Computed values

| compound | symmetry | method | principal component of the electric field gradient at the lanthanum site [×10²¹ V/m²] | EFG asymmetry parameter η at the La site | absolute value of the nuclear quadrupole coupling constant of lanthanum [MHz] | maximum lanthanum nuclear quadrupole resonance (NQR) frequency [MHz] | principal component of the electric field gradient at the iron site [×10²¹ V/m²] | EFG asymmetry parameter η at the Fe site |
|---|---|---|---|---|---|---|---|---|
| Bi1 Fe1 La3 | R3m, No. 160 | r²SCAN+rVV10 | 18.6 | 0.02 | 92.5 | 19.8 | -1.01 | 0.00 |